Computed values

Crystal & Symmetry & Functional & Cell volume (Z = 1) [Å³] \\
\hline
Hg2PtI6 & P-1 & vdW-DF3-opt2 & 306.2 \\